DFT-r2SCAN predicts that cubic PdCuAg2 [No. 216] has a Pd-4d N(E_F) per eV per Pd atom of 0.23, a Cu-3d N(E_F) per eV per Cu atom of 0.082 and an Ag-4d N(E_F) per eV per Ag atom of 0.043.
r2SCAN+rVV10 predicts that cubic Ca6Sn2NS [No. 225] has a Ca-3d N(E_F) per eV per Ca atom of 0.34, a Sn-5s N(E_F) per eV per Sn atom of 0.007, a Sn-5p N(E_F) per eV per Sn atom of 1.70, a N-2p N(E_F) per eV per N atom of 0.055 and a S-3p N(E_F) per eV per S atom of 0.044.
DFT-r2SCAN gives tetragonal CaCuAgSn2 [No. 119] a Ca-3d N(E_F) per eV per Ca atom of 0.27, a Cu-3d N(E_F) per eV per Cu atom of 0.13, an Ag-4d N(E_F) per eV per Ag atom of 0.077, a Sn-5s N(E_F) per eV per Sn atom of 0.044 and a Sn-5p N(E_F) per eV per Sn atom of 0.48.
DFT-r2SCAN predicts that Sc2TiGa9 [P4/mmm] has a Sc-3d N(E_F) per eV per Sc atom of 0.45, a Ti-3d N(E_F) per eV per Ti atom of 0.99, a Ga-4s N(E_F) per eV per Ga atom of 0.11 and a Ga-4p N(E_F) per eV per Ga atom of 0.19.
DFT-r2SCAN gives Ca3Pt2Si4 [C2/m] a Ca-3d N(E_F) per eV per Ca atom of 0.34, a Pt-5d N(E_F) per eV per Pt atom of 0.21 and a Si-3p N(E_F) per eV per Si atom of 0.37.
DFT-r2SCAN gives tetragonal Sc2Rh5SnSi2 [No. 127] a Sc-3d N(E_F) per eV per Sc atom of 0.47, a Rh-4d N(E_F) per eV per Rh atom of 0.32, a Sn-5s N(E_F) per eV per Sn atom of 0.048, a Sn-5p N(E_F) per eV per Sn atom of 0.18 and a Si-3p N(E_F) per eV per Si atom of 0.14.
DFT-r2SCAN gives tetragonal MgHf2Pd2 [No. 127] a Hf-5d N(E_F) per eV per Hf atom of 0.99 and a Pd-4d N(E_F) per eV per Pd atom of 0.12.
DFT-r2SCAN predicts that tetragonal CaAg4Au4 [No. 139] has a Ca-3d N(E_F) per eV per Ca atom of 0.30, an Ag-4d N(E_F) per eV per Ag atom of 0.045 and an Au-5d N(E_F) per eV per Au atom of 0.064.
DFT-r2SCAN predicts that tetragonal RuRhPdPt [No. 99] has a Ru-4d N(E_F) per eV per Ru atom of 1.07, a Rh-4d N(E_F) per eV per Rh atom of 0.95, a Pd-4d N(E_F) per eV per Pd atom of 0.79 and a Pt-5d N(E_F) per eV per Pt atom of 0.58.
DFT-r2SCAN gives orthorhombic Sr2Pd5Au5 [No. 47] a Sr-4d N(E_F) per eV per Sr atom of 0.11, a Pd-4d N(E_F) per eV per Pd atom of 0.43 and an Au-5d N(E_F) per eV per Au atom of 0.073.
r2SCAN+rVV10 gives rhombohedral La8Bi4SbTe3 [No. 166] a Te-5s N(E_F) per eV per Te atom of 0.003 and a Te-5p N(E_F) per eV per Te atom of 0.058.
DFT-r2SCAN gives tetragonal ordered TiIn0.75Ga0.25 [No. 123] a Ti-3d N(E_F) per eV per Ti atom of 0.88, an In-5s N(E_F) per eV per In atom of 0.009, an In-5p N(E_F) per eV per In atom of 0.12, a Ga-4s N(E_F) per eV per Ga atom of 0.009 and a Ga-4p N(E_F) per eV per Ga atom of 0.13.